Crystal  Symmetry  Case  Theory  Remark  Result
Ga$_{6}$B$_{5}$O$_{15}$F$_{3}$  #176  -  r²SCAN shifted to the HSE06 gap  -  direct absorption onset at α = 1 μm⁻¹ 7.27 eV; computed E$_{onset}$ − E$_{g}$ 0.65 eV; direct absorption onset at α = 10 μm⁻¹ 8.07 eV; direct absorption coefficient at 589 nm 0.00 per μm; η$_{max}$ of an ideal 0.5 μm thick solar cell (direct transitions only) 0.0 %
In$_{2}$CrHf$_{6}$  #189  -  r2SCAN meta-GGA  -  5d-projected electron count per Hf site in the occupied bands 3.0; occupied Hf 5d band center relative to the Fermi level -1.51 eV; 3d-projected electron count per Cr site in the occupied bands 5.1; occupied Cr 3d band center relative to the Fermi level -1.94 eV; 5s-projected electron count per In site in the occupied bands 1.1; occupied In 5s band center relative to the Fermi level -6.01 eV
Pt$_{3}$Ti$_{5}$  #65  -  GGA-PBEsol  -  D(E) averaged from about 0.2 eV below to about 0.2 eV above E$_{F}$ 1.277 states/eV per atom
Ce$_{2}$Na$_{2}$Br$_{7}$  #44  -  r²SCAN+U shifted to the HSE06 gap  -  n$_{∞}$ 2.33; optical dielectric constant 5.41; real part of the complex refractive index at 589 nm 2.36; zero-frequency electronic birefringence Δn(0) 0.751; double refraction for 589 nm light 1.358; direct absorption onset at α = 1 μm⁻¹ 1.19 eV
Ru$_{4}$VTi$_{5}$  #123  -  r2SCAN meta-GGA  -  average Bader volume per Ti atom 9.8 Å^3; average Bader volume per V atom 17.1 Å^3; average Bader volume per Ru atom 20.3 Å^3
Mg$_{4}$Sb$_{2}$O$_{9}$  #2  -  HSE06 hybrid DFT  -  computed smallest valence-to-conduction band separation at the same k-point 4.33 eV; computed electronic band gap E$_{g}$ with SOC included 4.23 eV; computed SOC-corrected minimum direct gap 4.33 eV
ZrTaSTe$_{3}$  #156  -  r²SCAN+rVV10  -  density ρ 7.109 g cm⁻³; average nearest-neighbor distance 2.743 Å; a 3.737 Å; lattice parameter c 13.27 Å; mean bond length between the Ta site and its 3 nearest neighbours 2.517 Å
TiSe3  P21/m  at 300 K  r²SCAN+rVV10  -  median phonon mean free path for heat conduction 17 nm; median phonon group velocity (heat-carrying modes) 2.2 km s⁻¹; median relaxation time of heat-carrying phonons 7.0 ps
Ga$_{5}$Mn$_{2}$Hf  #139  -  r2SCAN meta-GGA  -  volume 15 Å³ per atom
(001)-oriented SrSiS$_{3}$ surface  #12  top layer SrS$_{3}$, then 2 Si, from the bulk band edges  r2SCAN meta-GGA  -  surface electron affinity 2.3 eV
P4/nmm TmOI(001) on R-3m Ba3Nb2O8(01-12)  -  -  r²SCAN+rVV10 with HSE06 band edges  4f levels left out  band offset VBM(TmOI) − VBM(Ba$_{3}$Nb$_{2}$O$_{8}$) 0.18 eV; band offset CBM(TmOI) − CBM(Ba$_{3}$Nb$_{2}$O$_{8}$) -2.00 eV
amorphous La$_{2}$O$_{3}$–HfO$_{2}$ (43.9 mol% La$_{2}$O$_{3}$, 56.1 mol% HfO$_{2}$)  -  -  r²SCAN+rVV10  a learned potential made the glass  constant-volume specific heat (harmonic approximation, 100 K) 0.147 J/g·K; constant-volume specific heat (harmonic approximation, 150 K) 0.209 J/g·K; constant-volume specific heat (harmonic approximation, 200 K) 0.252 J/g·K; constant-volume specific heat (harmonic approximation, 250 K) 0.282 J/g·K; constant-volume specific heat (harmonic approximation, 300 K) 0.303 J/g·K; constant-volume specific heat (harmonic approximation, 400 K) 0.328 J/g·K
Ga$_{2}$Ag$_{2}$Sc  #166  -  r2SCAN meta-GGA  -  distance between the nearest silver and gallium atoms 2.65 Å; distance between the nearest scandium and gallium atoms 2.84 Å
ZrGaLaO$_{5}$  #15  -  r2SCAN meta-GGA  has imaginary modes  optical dielectric constant 4.05; index of refraction (n) 2.01; refractive index anisotropy (Δn) 0.081; reflectivity below the band gap 0.113; electronic polarizability volume 13.5 Å³ per formula unit; highest infrared-active longitudinal optical mode frequency 732 cm⁻¹
ZnCaOSe  #186  -  r2SCAN meta-GGA  -  298 K rms displacement ⟨u_c²⟩^(1/2) of selenium atoms 0.103 Å; 298 K rms displacement ⟨u_⊥c²⟩^(1/2) of selenium atoms 0.089 Å
V$_{5}$MgO$_{12}$  #1  -  r²SCAN+U and HSE06  signs depend on the cell's orientation  piezoelectric matrix element d$_{11}$ (strain-charge form) 0.0 pC/N; piezoelectric matrix element d$_{12}$ (strain-charge form) -0.8 pC/N; piezoelectric matrix element d$_{13}$ (strain-charge form) -0.9 pC/N; piezoelectric matrix element d$_{14}$ (strain-charge form) -1.0 pC/N; piezoelectric matrix element d$_{15}$ (strain-charge form) 4.4 pC/N; piezoelectric matrix element d$_{16}$ (strain-charge form) -2.7 pC/N
Sn$_{2}$BiAgSe$_{4}$  #10  Sn-119 Mossbauer data  r²SCAN+rVV10  -  average isomer shift relative to CaSnO$_{3}$ or SnO$_{2}$ 3.64 mm/s
Pd$_{6}$Sr$_{2}$As$_{5}$  #139  -  r2SCAN meta-GGA  -  density ρ 7.93 g cm⁻³; energy above the convex hull of competing phases 33 meV atom⁻¹; cohesive energy of the solid 3.98 eV atom⁻¹; D(E$_{F}$) 0.48 per eV per atom
MnCo$_{2}$Se$_{4}$  #227  -  r2SCAN meta-GGA  -  average Co vibrational frequency ω$_{av}$ 237 cm⁻¹; average Mn vibrational frequency ω$_{av}$ 180 cm⁻¹; average Se vibrational frequency ω$_{av}$ 172 cm⁻¹
zinc-blende indium phosphide  -  silver dopant on an indium site  the study of a defect (r²SCAN+rVV10, along one configuration coordinate)  -  defect emission linewidth (FWHM) at T = 300 K 0.20 eV; defect Huang-Rhys factor S 5.6
V6Au  R-3  -  r2SCAN meta-GGA  -  EFG tensor eigenvalue V$_{zz}$ for V 3.64 ×10²¹ V/m²; asymmetry parameter of the electric field gradient at V 0.26; modulus of the vanadium nuclear quadrupole coupling e²Qq/h 4.58 MHz; frequency of the uppermost V NQR line 0.975 MHz
SnY$_{3}$N  #63  -  r2SCAN meta-GGA  -  volume 23 Å³ per atom
amorphous B$_{42}$C$_{41}$H$_{7}$Si$_{10}$ (density 2.721 g/cm³)  -  -  r²SCAN+rVV10  a learned potential made the glass; the glass is under strong stress  κ$_{min}$ (Cahill-Pohl, 300 K) 1.9 W m-1 K-1; Cahill-Pohl minimum thermal conductivity at high temperature 3.9 W m-1 K-1; longitudinal acoustic velocity 12.5 km s⁻¹; transverse acoustic velocity 7.15 km s⁻¹
OsClF$_{3}$  #2  -  r²SCAN+rVV10  -  cohesive energy including spin-orbit coupling 4.00 eV atom⁻¹